DFT results

At the r2SCAN+U level, CuCsO2 (Cmcm) shows a unit cell volume (Z = 4) of 350.6 Å³. According to PBE+D3(BJ), Bi2Sb2Se3TeS2 (Pm) has a unit cell volume (10 atoms) of 272.7 Å³. At the optB88-vdW level, Al3NiPd2 (P4/mmm) shows a unit cell volume of 82.26 Å³ and a number of atoms in the cell of 6. At the r²SCAN level, Ti5Ge (P-62m) shows a unit cell volume of 98.95 Å³, a number of formula units Z of 1 and a volume per atom of 16.49 Å³. At the r²SCAN level, In5RuLa (P4/mmm) shows a unit cell volume of 169.9 Å³ and a number of formula units Z of 1. According to r²SCAN, GaAl5PAs2Sb3 (Cm) has a unit cell volume of 613.1 Å³, a number of atoms in the cell of 24 and a volume per atom of 25.55 Å³. At the RPBE level, C15 LaRu2 (Fd-3m) shows a unit cell volume (24 atoms) of 468.5 Å³. According to r2SCAN-L, gallium monophosphide (GaP) (P42/mnm) has a unit cell volume (Z = 4) of 170.9 Å³. According to HSE06, NbSe2Cl2 (C2/m) has a unit cell volume of 569.0 Å³ and a number of atoms in the cell of 20. At the PBEsol level, CrMo2NbO6 (R3) (remark: doubtful) shows a unit cell volume (hexagonal axes) of 307.4 Å³ and a number of atoms in the cell of 30. At the r²SCAN level, VMgB14 (Imma) shows a unit cell volume (Z = 4) of 495.4 Å³ and a volume per atom of 7.740 Å³. At the r²SCAN level, RuSb4 (P21/c) shows a unit cell volume of 254.3 Å³ and a number of formula units Z of 2. According to SevenNet-0 (machine-learned potential), GeSi3 (P-4m2) has a unit cell volume of 169.2 Å³, a number of atoms in the cell of 8 and a volume per atom of 21.15 Å³. At the PBEsol level, Al3CuAs2Te2 (P-4m2) shows a unit cell volume (8 atoms) of 198.2 Å³. At the r2SCAN+U level, Cd3Ge3Mo2O12 (Ia-3d) shows a unit cell volume (Z = 8) of 1954 Å³. At the rVV10 level, Ge8Se2TeS5 (Cm) shows a unit cell volume of 775.5 Å³ and a number of atoms in the cell of 32. At the r2SCAN+rVV10 level, YDyRb2Se4 (P2/m) shows a unit cell volume (Z = 1) of 240.5 Å³ and a volume per atom of 30.06 Å³. According to r2SCAN+rVV10, Ta3TeI4Cl3 (P3m1) has a unit cell volume of 321.6 Å³ and a number of atoms in the cell of 11. At the r²SCAN level, Sr2VO5H (P21/c) shows a unit cell volume of 503.6 Å³, a number of formula units Z of 4 and a volume per atom of 13.99 Å³. At the r²SCAN level, pre-perovskite PbTiO3 (I4/m) shows a unit cell volume of 588.4 Å³ and a number of atoms in the cell of 40. At the r²SCAN level, MgSiO3 (Pbcn) shows a unit cell volume (Z = 8) of 430.0 Å³. According to r2SCAN+rVV10, GaLaP (C2/m) has a unit cell volume of 297.4 Å³ and a number of formula units Z of 4. According to EAM (force field), Mg3PdCu8 (P-4m2) has a unit cell volume of 176.0 Å³ and a number of formula units Z of 1. At the r2SCAN+rVV10 level, InMgCuTe3 (Cm) shows a unit cell volume (12 atoms) of 372.2 Å³. At the SevenNet-l3i5 (machine-learned potential) level, Co2Ru3Cr (Amm2) shows a unit cell volume (Z = 2) of 154.4 Å³. At the r2SCAN+SOC level, Rh2TaMg (I4/mmm) shows a unit cell volume (Z = 2) of 121.6 Å³ and a volume per atom of 15.20 Å³. At the r²SCAN level, RuMnY (Imma) shows a unit cell volume (Z = 4) of 216.8 Å³ and a volume per atom of 18.07 Å³. At the PBE level, Rb2NaCoCl6 (Fm-3m) shows a unit cell volume (Z = 4) of 1042 Å³. At the HSE06+D3 level, NbLaF7 (P21/c) shows a unit cell volume (Z = 4) of 471.6 Å³. At the r2SCANh level, TaInSr2O6 (I4/m) shows a unit cell volume of 266.6 Å³ and a number of atoms in the cell of 20. At the r2SCAN+U level, Ti2Tl2O5 (C2/c) shows a unit cell volume (36 atoms) of 554.8 Å³ and a volume per atom of 15.41 Å³. At the LDA level, ordered Sc0.75Ga0.25N (P4/mmm) shows a unit cell volume (8 atoms) of 84.15 Å³ and a volume per atom of 10.52 Å³.